At the PBEsol+DMFT at 600 K level, Li3MgTi6V2N12 (P-1) (double counting: following, bands: pbesol, kelvin: 600) shows a smaller of the magnetic-ion shares of the valence and conduction band edge states in DMFT, taken as 0 when no gap exists or a wide band sets it of 0.00 %.

According to PET-OMAD-S (machine-learned potential), AlBP₂ (P4̄m2, no. 115) ((001) in-plane biaxial strain of -0.5%) has an E_strained − E_unstrained of 0.433 meV/atom and a ⟨σ∥⟩ (tension positive) of -0.908 GPa.

At the r2SCAN+rVV10 shifted to the HSE06 gap level, HfGeBr₆ (C2/m, no. 12) shows a direct optical absorption onset E_onset at 1 μm⁻¹ of 3.17 eV, a theoretical offset of the absorption onset above the band gap of 0.05 eV, a direct optical absorption onset E_onset at 10 μm⁻¹ of 3.28 eV, a direct-transition absorption coefficient α(589 nm) of 0.00 per μm and an ideal solar cell efficiency for a 0.5 μm thick absorber with direct absorption only of 3.0 %.

According to r2SCAN meta-GGA, NiFe₂TiO₆ (R3, no. 146) (remark: doubtful) has a C44 of 79.61 GPa, a Poisson's ratio νH in the Hill approximation of 0.322, a longitudinal sound speed in the polycrystalline material of 7.855 km/s, a speed of sound (shear waves, polycrystal) of 4.023 km/s and a θD^el of 621.1 K.

At the r2SCAN+rVV10 level, Rb₄NaNp₃Se₈ (R3̄m, no. 166) shows a N(EF) with SOC of 0.32 per eV per atom.

According to r2SCAN+U, NaAg2CeBr6 (R3) has an energy above hull (E_hull) of 22 meV/atom and a D_calc of 4.68 g/cm^3.

According to HSE06 hybrid DFT, ordered Sc₀.₅Al₀.₅N (R3̄m, no. 166) (at a pressure of 12 GPa) has a theoretical minimum direct energy gap of 3.802 eV.

At the rVV10 level, TiTaS₃Se (P3m1, no. 156) shows a lowest optical phonon frequency at Γ (imaginary shown as negative) of 28.48 cm⁻¹.

At the DFT (PBEsol) level, InS (I4/mmm) (at 1 GPa) shows a DOS near EF (about ±0.2 eV) of 0.061 states/eV per atom.

At the r2SCAN+rVV10 level, the Mössbauer signal from 121Sb nuclei in KCdSbCl₆ (P312, no. 149) shows an isomer shift (IS) at the Sb site relative to InSb of -10.91 mm/s, a quadrupolar coupling constant at the Sb nucleus of -0.25 mm/s, a zz component of the Sb electric-field-gradient tensor in its principal axis system of 0.58 ×10²¹ V/m² and a (Vxx − Vyy)/Vzz at the Sb site of 0.00.

According to r2SCAN+rVV10 and r2SCAN, K2CdSb(SH)S3 (P-1) has a Frohlich coupling strength for holes of 4.09, a hole polaron stabilization energy of 118 meV and an average longitudinal optical (LO) phonon energy of 27 meV.

According to HSE06 hybrid DFT, Ni₅AlSb (P4/mmm, no. 123) has a bandgap calculated with spin–orbit coupling (SOC) of 0.00 eV.

At the r2SCAN+U level, BaCr₂(SeO₃)₄ (P1̄, no. 2) shows a hole effective mass at 3° from the b axis of 4.3 m0, a hole mass 9° off [101̄] of 8.5 m0 and a hole mass 14° off [101] of 27 m0.

At the r2SCAN+rVV10 level, barium trisulfide (P2₁2₁2, no. 18) shows a slope of Eg versus pressure of -14.0 meV/GPa, a theoretical ∂Eg/∂(ln V) of 0.49 eV, a theoretical logarithmic volume derivative of the minimum direct bandgap of 0.50 eV and a bulk modulus of 35.3 GPa.

According to r2SCAN meta-GGA, Ag2MnSnS4 (I-4) has a unit-cell parameter a of 5.822 Å and a c of 11.14 Å.

According to r2SCAN+rVV10, C₁₅H₂₁Br₃ (R3, no. 146) has a conduction-band effective mass of 3.90 m0.

At the rMS-RPBEl level, La₄HfZrO₁₀ (Amm2, no. 38) shows a median of the optical transition energies of 8.817 eV.

At the r2SCAN+rVV10 level, KNaSe (Pnma, no. 62) shows an enthalpy of formation of -1.32 eV/atom.

According to DD-RSH-CAM, a substitutional N impurity at the O site in Sr₂TiO₃F₂ (P4/nmm, no. 129) (Wyckoff 4f, x = 0.75, y = 0.25, z = 0.29) has an E(0/-1) - E_VBM of 3.39 eV and an E_CBM - E(0/-1) of 2.76 eV.

According to r2SCAN and r2SCAN+rVV10, thallium(I) fluoride (Pbcm, no. 57) has a static k value of 20.0.

According to HSE06 hybrid DFT, Pr2BiN (P4/nmm) (remark: 4f levels left out) has a theoretical E_gap of 0.00 eV.

At the r2SCAN meta-GGA level, LiPrO2 (P21/c) shows a centre of the most intense infrared absorption band of 266 cm⁻¹, an intensity of the strongest infrared line of 626 km/mol, a summed IR intensity ΣI_IR of 3027 km/mol and a maximum polar LO phonon wavenumber of 667 cm⁻¹.

According to PET-OMAD-S+D3(BJ) (machine-learned potential), YSc4AlN6 (Pmmm) (remark: without LO-TO splitting) has a highest-frequency Γ mode without LO–TO splitting of 702 cm⁻¹.

According to r2SCAN meta-GGA, Ca2MgRh5Si2 (P4/mbm) has a plasma frequency ωp of 3.48 eV, an rms band velocity at the Fermi level of 4.39 ×10⁵ m/s, a ρ·λ of 18.9 ×10⁻¹⁶ Ω m², an ωp,min of 2.85 eV, a highest plasma frequency ωp in any direction of 4.48 eV and a figure of merit ρλ along the optimal transport axis of 11.0 ×10⁻¹⁶ Ω m².

According to r2SCAN meta-GGA, In₅S₈ (F4̄3m, no. 216) has a plasma frequency ωp of 1.01 eV, an rms band velocity at the Fermi level of 1.30 ×10⁵ m/s, a ρ·λ of 68.8 ×10⁻¹⁶ Ω m² and a current spin polarisation P of -100 %.

At the r2SCAN shifted to the HSE06 gap level, Li₃Sc₂(PO₄)₃ (P2₁/c, no. 14) shows a refractive index extrapolated to infinite wavelength of 1.62, a high-frequency dielectric constant of 2.64, an index of refraction n for 589 nm light of 1.64, a long-wavelength birefringence of 0.013, a Δn(589 nm) of 0.014 and a νd of 61.

At the r2SCAN meta-GGA level, Y₂Cu₄AgGa₃ (P4̄m2, no. 115) shows an elastic constant C11 of 124 GPa, an elastic constant C12 of 83.4 GPa, an elastic constant C13 of 92.9 GPa, an elastic constant C33 of 131 GPa, an elastic constant C44 of 36.9 GPa and an elastic constant C66 of 36.0 GPa.

According to r2SCAN meta-GGA, Co₈RhS₈ (Fm3̄m, no. 225) has a net spin moment of 0.00 μB per atom.

According to r2SCAN meta-GGA, NaGaH₃BP₂O₁₀ (C2/c, no. 15) has an enthalpy of formation of -2.10 eV/atom.

At the r2SCAN meta-GGA level, Y₂CoCu (P2₁/m, no. 11) shows a ρ × λ (worst axis) of 35.7 ×10⁻¹⁶ Ω m².

According to r2SCAN meta-GGA, Zr8Rh3Cu (P4/mmm) has a density of states at the Fermi level of 0.67 per eV per atom.

According to r2SCAN meta-GGA, Ag₂BeSnS₄ (I4̄2m, no. 121) has a vibrational Helmholtz free energy at 50 K of 39 meV/atom, a vibrational Helmholtz free energy at 100 K of 34 meV/atom, a vibrational Helmholtz free energy at 200 K of 14 meV/atom, a vibrational Helmholtz free energy at 298 K of -15 meV/atom, a vibrational Helmholtz free energy at 600 K of -147 meV/atom and a vibrational Helmholtz free energy at 1000 K of -380 meV/atom.